We ran revPBE on c-BAs (at a pressure of 2.5 GPa) and found that its hole mass (harmonic mean over directions) is 0.237 m_e.
We ran hybrid DFT (HSE06) on spinel TiCo2O4 (Fd-3m) and found that its calculated least direct gap is 3.36 eV and its density is 5.10 g/cm³. In experiments on it, the density is 5.1 g/cm³.
We ran HSE06@PBE on pyrite-type RuS2 (Pa-3) (under biaxial strain of +1.5% in the (001) plane) and found that its calculated smallest direct gap is 2.096 eV. Measurements on unstrained RuS2 (Pa-3) find a smallest direct gap of 1.85 eV.
When breithauptite (NiSb) (-3% strain applied along the [0001] axis) is calculated with SevenNet-l3i5 (machine-learned potential), the lowest optical phonon at the zone centre (negative if imaginary) is 101.2 cm⁻¹.
When NaAgF4 (I4/mcm) is calculated with DFT-PBEsol, the density is 4.24 g/cm³. Measurements on it find a density of 4.23 g/cm³ (KBrF4 type, powder, X-ray density).
When monoclinic gadolinium phosphide GdP5 (P21/m) (U: 5, valence: 3) is calculated with r2SCAN+U, with Gd³⁺ and U = 5 eV, the position of the highest filled 4f level by r2SCAN+U is -8.0 eV and the position of the lowest empty 4f level by r2SCAN+U is 3.8 eV.
We ran HSE06@PBE on rhombohedral ordered Mg0.5Zn0.5Se (R-3m) ([11-20], [0001] shear strain component = +3.38%) and found that its calculated smallest direct gap is 1.448 eV.
We ran DFT (r2SCAN) on cubic ordered ZnTe0.0625S0.9375(211) surface (I-43m) (remark: may be polar) and found that its surface energy is 0.9 J/m2.